Simulation summary

Hf2Co3Ga4 [Fmmm] / r²SCAN / formation energy per atom -0.33 eV per atom
Zr6AuGa [Pm-3] / r²SCAN / formation energy per atom -0.37 eV per atom
PtAu2CrO6 [Pn-3] / r²SCAN+U / formation energy per atom -0.83 eV per atom
AgInSn [R-3m] / GGA-PBEsol / formation energy per atom 0.04 eV per atom
PdSe2O5 [C2/c] / r²SCAN+rVV10 / formation energy per atom -0.73 eV per atom
Sc2CuGe [P21/m] / r²SCAN / formation energy per atom -0.62 eV per atom
TaRuAgNi [Pmmm] / SCAN (remark: doubtful: it includes the strain energy of another functional's geometry) / formation energy per atom -0.01 eV per atom
NaRhP2O7 [P21] / r²SCAN / formation energy per atom -2.05 eV per atom